NiZrHfSi2 (space group C2/m, monoclinic) by r2SCAN → mean interband ε2 from 800 to 2500 nm 27
TlK2Cl3 (space group Immm, orthorhombic) by SCAN → calculated band gap 4.34 eV
Pr3Rh2Sn2 (space group Pbcm) by r2SCAN (remark: 4f moments left out) → net moment 0.00 μB per atom
Rb2LiDyBr6 (space group Fm-3m), holes by HSE06 → Seebeck coefficient at 300 K (doping 1e+18 per cm³) 702 μV/K, Seebeck coefficient at 300 K (doping 1e+19 per cm³) 504 μV/K, Seebeck coefficient at 300 K (doping 1e+20 per cm³) 306 μV/K, Seebeck coefficient at 300 K (doping 1e+21 per cm³) 115 μV/K
VPtNaO5 (space group C2/c, monoclinic) by r2SCAN → net spin moment (with spin-orbit coupling) 0.17 μB per formula unit
In3ZnLa3 (space group C2/m, monoclinic) by r2SCAN → magnetisation 0.024 T, spin polarisation at Fermi level 38 %
WPbCu6Se8 (space group F-43m, cubic) by BEEF-vdW (remark: doubtful: it includes the strain energy of another functional's geometry) → energy of formation -0.24 eV per atom
CrLi2O2F (space group P-3m1, trigonal) by r²SCAN+U → mean Bader charge (Li) 0.91 e, mean Bader charge (Cr) 1.81 e, mean Bader charge (O) -1.35 e, mean Bader charge (F) -0.92 e
RuHfTi4 (space group P4/mmm, tetragonal) by PBEsol (remark: without LO-TO splitting) → top optical phonon 308 cm⁻¹
Hf4C3P (space group R-3m) by r2SCAN → permittivity at 633 nm (ε1) 3.8, permittivity at 633 nm (ε2) 12
Ga5As3S3 (space group Pmm2, orthorhombic), antisite sulfur on the arsenic sublattice (S_As), Wyckoff 1c, x = 0.5, y = 0, z = 0.26 by HSE06 → transition level above valence band (+1/0) 1.69 eV, transition level below conduction band (+1/0) 0.02 eV
In2PdMg (space group Cmcm, orthorhombic) by r2SCAN → interband ε2 (3 eV) 13, interband ε2 (5 eV) 4.4
Hf2TaNbC4 (space group Imma), dilute Cu solute by r2SCAN → heat of solution of Cu 3.15 eV, heat of solution of Cu at saturation 3.15 eV, change of volume by one atom of Cu 8.7 Å³, excess of the heat at saturation over that from the element 0.00 eV
TaTmC2 (space group Pnma, orthorhombic) by r2SCAN → density 11.58 g/cm³, energy above competing phases 91 meV/atom, states at Fermi level 0.23 per eV per atom
IrLi2Si3 (space group P6_3/mmc, hexagonal), (10-11) surface, outermost layer Li, subsurface LiSi by r2SCAN → work function 3.85 eV
LiGdP4O12 (space group C2/c) by r2SCAN → energy above hull 0.0 meV/atom, cohesive energy 5.61 eV/atom, density 3.55 g/cm³